formula  symmetry  case  theory  remark  result
Rb₃MoO₃F₃  #146  -  r²SCAN shifted to the HSE06 gap  -  E_onset (direct absorption, α = 1/μm) 5.67 eV; calculated absorption threshold measured from the band-gap energy 0.10 eV; E_onset (direct absorption, α = 10/μm) 5.74 eV; 589 nm absorption coefficient due to k-conserving transitions 0.00 per μm; η_max of an ideal 0.5 μm thick solar cell (direct transitions only) 0.0 %
P6/mmm YCo₅(11-21)/Pm-3m RbCaF₃(100)  -  -  r²SCAN+rVV10  -  minimum distance across the interface d_min 2.07 angstrom; interface dipole barrier 1.99 eV
MnFeZn2  Cmmm  -  r2SCAN  -  plasma frequency 5.76 eV; Fermi velocity v_F (rms) 5.54 ×10⁵ m/s; ρλ 10.8 ×10⁻¹⁶ Ω m²; plasma frequency along the direction where it is lowest 5.27 eV; largest intraband plasma frequency 6.47 eV; product of bulk resistivity and mean free path (ρ_0λ) along the optimal axis 10.1 ×10⁻¹⁶ Ω m²
ZrGeSiN₄  #74  -  PBEsol  doubtful  directional harmonic mean hole mass ⟨1/m_h*⟩⁻¹ 0.712 m0
TiGe  #123  -  HSE06  -  min. optical phonon freq. at Γ (imag. as negative) 140.3 cm^-1
Ac₃Si₂S₈I  #15  antisite S on the Si sublattice  r²SCAN+rVV10 with HSE06 band edges  further charges may be stable  trap level E_t − E_v (+2/+1) 1.18 eV; trap depth E_c − E_t (+2/+1) 2.83 eV; trap level E_t − E_v (+1/0) 1.28 eV; trap depth E_c − E_t (+1/0) 2.72 eV; trap level E_t − E_v (0/−1) 1.86 eV; trap depth E_c − E_t (0/−1) 2.15 eV
Nb₂MoO₈  #63  -  r²SCAN+rVV10  -  density ρ 4.47 g/cc; decomposition energy (negative if stable) 100 meV per atom; crystal binding energy relative to isolated atoms 6.38 eV per atom
Mo3P2  P4/mbm  -  PBEsol  -  cell volume per atom 14 Å^3/atom